Computed values

We ran DFT-r2SCAN on NiBaSb2 (space group Pmma) and found that its calculated band gap is 0.00 eV.
We ran GW (G0W0@PBE) on cubic SnCsBr3 (+2.4% biaxial strain parallel to (111)) and found that its calculated band gap is 0.80 eV.